[PBEsol+DMFT] gamma-SrRh2As2: electronic heat capacity coefficient γ = 8.370 mJ/(mol K²)
[a learned potential, harmonic, on a structure that the potential relaxed and DFT didn't] Ag2SiO3 (Cmc21, no. 36): ratio of the lowest phonon gap's upper edge to its lower (1 if there is no gap) by a learned potential = 1.04, zero-point energy by a learned potential = 67.0 meV per atom, vibrational entropy at 298 K by a learned potential = 166.8 J/(mol K) [lab value: Ag2SiO3 (P212121): standard entropy = 177.49 J/(mol K)]
[r²SCAN] YbP5 (P21/m): energy above hull = 13 meV/atom, cohesive energy = 3.69 eV/atom, states at Fermi level = 0.72 per eV per atom, unenhanced Sommerfeld coefficient = 10.14 mJ/(mol K²), density = 4.51 g/cm³, formation energy with spin-orbit coupling = -0.540 eV/atom
[r2SCAN+DMFT at 600 K with a fixed double counting] Co5Ga4Ge (P4/mmm, no. 123): magnetic ions' share of the states at the poorer edge of the gap by DMFT, taken as 0 if there is no gap or a wide band sets it = 0.00 %, electronic heat capacity coefficient by DMFT = 32.2 mJ/(mol K²)
[r²SCAN] Sc (Fm-3m, no. 225): energy above hull = 70 meV/atom, cohesive energy = 3.96 eV/atom, states at Fermi level = 0.97 per eV per atom, unenhanced Sommerfeld coefficient = 2.28 mJ/(mol K²), density = 2.93 g/cm³ [lab value: Sc (hcp, P63/mmc): cohesive energy = 3.9 eV per atom; Sc (hexagonal, P63/mmc): density = 2992 kg/m³; Sc (α, hcp, P63/mmc): Sommerfeld coefficient = 10.334 mJ/(mol K²)]
[r²SCAN] Ta3W2Pd (P4/mmm, no. 123): energy above hull = 80 meV/atom, cohesive energy = 7.43 eV/atom, states at Fermi level = 0.85 per eV per atom, unenhanced Sommerfeld coefficient = 12.00 mJ/(mol K²), density = 16.77 g/cm³, formation energy with spin-orbit coupling = -0.115 eV/atom
[r²SCAN] CrMnPd4Ga2 (P4/mmm): energy above hull = 25 meV/atom, cohesive energy = 4.12 eV/atom, states at Fermi level = 0.35 per eV per atom, unenhanced Sommerfeld coefficient = 6.48 mJ/(mol K²), density = 9.56 g/cm³
[PBEsol+DMFT] VReSe4 (Cm, no. 8), at a pressure of 6 GPa: electronic heat capacity coefficient γ = 5.418 mJ/(mol K²)
[r²SCAN] MoCr5Rh6 (P2/m, no. 10): cohesive energy = 4.79 eV/atom, states at Fermi level = 0.84 per eV per atom, unenhanced Sommerfeld coefficient = 23.9 mJ/(mol K²), density = 9.77 g/cm³
[r²SCAN] Zr2PtZn (P4/mmm): energy above hull = 111 meV/atom, cohesive energy = 5.29 eV/atom, states at Fermi level = 0.73 per eV per atom, unenhanced Sommerfeld coefficient = 6.92 mJ/(mol K²), density = 9.97 g/cm³, formation energy with spin-orbit coupling = -0.649 eV/atom
[r²SCAN] Hf2Mn3Ni (R-3m, no. 166): energy above hull = 13 meV/atom, cohesive energy = 4.77 eV/atom, states at Fermi level = 0.66 per eV per atom, unenhanced Sommerfeld coefficient = 9.42 mJ/(mol K²), density = 10.39 g/cm³, formation energy with spin-orbit coupling = -0.262 eV/atom
[r²SCAN] LaRh2Si2 (I4/mmm, no. 139): isochoric heat capacity (50 K) = 26.5 J/(mol K), isochoric heat capacity (100 K) = 65.0 J/(mol K), isochoric heat capacity (200 K) = 101.0 J/(mol K), isochoric heat capacity (298 K) = 113.0 J/(mol K), isochoric heat capacity (600 K) = 121.5 J/(mol K), isochoric heat capacity (1000 K) = 123.5 J/(mol K)
[r2SCAN+rVV10] amorphous Al35Sn31In20Ga14 oxide (remark: a learned potential made the glass): vibrational entropy at 300 K = 2.14 k_B per atom, zero-point energy = 75.0 meV/atom
[r²SCAN] ScNi5 (F-43m, no. 216): energy above hull = 41 meV/atom, cohesive energy = 4.78 eV/atom, states at Fermi level = 1.06 per eV per atom, unenhanced Sommerfeld coefficient = 15.00 mJ/(mol K²), density = 7.69 g/cm³
[r²SCAN] Cu6SnWS8 (P-4m2): energy above hull = 51 meV/atom, cohesive energy = 4.08 eV/atom, states at Fermi level = 0.03 per eV per atom, unenhanced Sommerfeld coefficient = 1.1 mJ/(mol K²), density = 5.21 g/cm³, formation energy with spin-orbit coupling = -0.436 eV/atom [lab value: Cu6SnWS8 (cubic): density = 4.917 g/cm³ (X-ray density)]
[PBEsol+DMFT] Co4Ni3Ru (P2/m, no. 10): electronic heat capacity coefficient γ = 112.08 mJ/(mol K²)
[r²SCAN] FeNi2 (Immm, no. 71): energy above hull = 37 meV/atom, cohesive energy = 4.74 eV/atom, states at Fermi level = 0.63 per eV per atom, unenhanced Sommerfeld coefficient = 4.44 mJ/(mol K²), density = 8.76 g/cm³ [lab value: FeNi2 (awaruite, Pm-3m): density = 8.1 g/cm³ (natural mineral, specific gravity, minor Co, S and SiO2)]
[r²SCAN] SrTaRh2 (P4/mmm, no. 123): energy above hull = 97 meV/atom, cohesive energy = 5.54 eV/atom, states at Fermi level = 0.82 per eV per atom, unenhanced Sommerfeld coefficient = 7.68 mJ/(mol K²), density = 10.1 g/cm³, formation energy with spin-orbit coupling = -0.388 eV/atom
[r²SCAN] Sc3AgO (I4/mcm, no. 140): energy above hull = 0.0 meV/atom, cohesive energy = 5.03 eV/atom, states at Fermi level = 0.27 per eV per atom, unenhanced Sommerfeld coefficient = 3.20 mJ/(mol K²), density = 5.09 g/cm³
[GGA-PBEsol] RuPdAl2 (P4/mmm, no. 123): mean linear thermal expansion coefficient at 300 K = 9.027 10⁻⁶/K, mean Grüneisen parameter at 300 K = 1.954, heat capacity at constant pressure at 300 K = 91.28 J/(mol K), entropy at 298.15 K = 102.72 J/(mol K)
[r²SCAN] SrCuP (P-6m2, no. 187): lowest optical phonon at the zone centre (negative if imaginary) = 132.4 cm⁻¹, mean linear thermal expansion coefficient at 300 K = 13.40 10⁻⁶/K, thermal expansion coefficient across the c axis at 300 K = 12.67 10⁻⁶/K, thermal expansion coefficient along the c axis at 300 K = 14.85 10⁻⁶/K, mean Grüneisen parameter at 300 K = 1.526, heat capacity at constant pressure at 300 K = 71.88 J/(mol K)
[r²SCAN] CaYAgSe3 (P21/m, no. 11): vibrational entropy (50 K) = 33.0 J/(mol K), vibrational entropy (100 K) = 93.6 J/(mol K), vibrational entropy (200 K) = 181.8 J/(mol K), vibrational entropy (298 K) = 238.8 J/(mol K), vibrational entropy (600 K) = 341.4 J/(mol K), vibrational entropy (1000 K) = 417.6 J/(mol K)
[r²SCAN] La6RhZn2 (P-62m, no. 189): energy above hull = 47 meV/atom, cohesive energy = 3.88 eV/atom, states at Fermi level = 1.04 per eV per atom, unenhanced Sommerfeld coefficient = 22.14 mJ/(mol K²), density = 6.76 g/cm³
[r2SCAN+rVV10] MnNb4Te8 (P63/mmc): energy above hull = 0.0 meV/atom, cohesive energy = 4.46 eV/atom, states at Fermi level = 0.28 per eV per atom, unenhanced Sommerfeld coefficient = 8.6 mJ/(mol K²), density = 7.21 g/cm³, formation energy with spin-orbit coupling = -0.563 eV/atom